Calculated properties

| crystal | symmetry | system | experimental value | functional | remark | result |
|---|---|---|---|---|---|---|
| Sc2PtSn | P21/m | - | - | DFT (r2SCAN) | - | energy of formation -1.0 eV per atom |
| Fe₃Ni₂ | - | (0001) thin film, approximately 8 Å thick, {111} in cubic notation, with molybdenum replacing the outermost iron | - | DFT (PBE) | doubtful | density of states within about 0.2 eV of the Fermi level 1.139 states/eV per atom; spin polarisation near the Fermi level -16.41 %; largest spin moment on one atom 2.444 μB |
| AlRuTi₂ | No. 156 | - | - | DFT (PBEsol) | - | energy of formation -0.2 eV per atom |
| F₄MnSn | No. 109 | - | - | PBE+U | - | density 4.16 g/cm³ |
| L21 Co₂HfSi | - | double counting: fixed, kelvin: 600 | - | PBEsol+DMFT at 600 K with a fixed double counting, paramagnetic | - | paramagnet's gap by DMFT 0.0 eV; mass enhancement by DMFT 1.9; electronic heat capacity coefficient γ by DMFT, per formula unit 21.3 mJ/(mol K²); paramagnet's largest lasting local moment along one axis by DMFT 0.5 μB; largest instantaneous local moment along one axis by DMFT 1.43 μB |
| CCr₃N₂ | No. 166 | - | - | DFT (PBE) | - | net moment 0.0 μB per atom |
| S₄SnZr | No. 156 | - | - | PET-OMat-S+D3(BJ) (machine-learned potential) | - | volume 22 Å³ per atom |
| c-boron nitride | - | -2% isotropic strain within the (110) plane | - | WC | - | hole mass (harmonic mean over directions) 0.525 m_e; energy relative to the unstrained cell 16.06 meV/atom; mean in-plane stress, positive in tension -22.20 GPa |
| MoNa₂O₆Ti | No. 146 | +3% isotropic strain within the (0001) plane | - | HSEsol | - | calculated band gap 3.3 eV |
| rock-salt cesium chloride | No. 225 | - | a = 7.1 Å (rock-salt, high-temperature phase, above 445 C), density = 3.23 g/cm³ (halite type, high-temperature phase) | DFT (PBEsol) | - | lattice constant a 6.899 Å; density 3.405 g/cm³; mean distance to the nearest neighbour 3.449 Å; mean distance from Cs to its 6 nearest neighbours 3.449 Å |
| Hg₂IInSe₃ | No. 12 | - | - | r2SCAN+rVV10 | - | hole mass in the heaviest direction 2.75 mₑ; holes' distance to the next band at their edge 0.46 eV; electrons' least distance to the next band, among the states near their edge 1.18 eV; holes' least distance to the next band, among the states near their edge 0.01 eV; distance from the electrons' edge to the other spin's 0.00 eV; distance from the holes' edge to the other spin's 0.00 eV |
| Co2OsPd2 | P63/mmc | - | - | DFT (r2SCAN) | - | density 13.05 g/cm³; cohesive energy 5.06 eV/atom; states at Fermi level 0.837 per eV per atom |